tetragonal Pt6FeTa [P4/mmm] by r²SCAN → energy of the cheapest swap of two unlike atoms 0.34 eV
Ag2In2Te3S [C2] by r²SCAN+rVV10 → energy of the cheapest swap of two unlike atoms 0.87 eV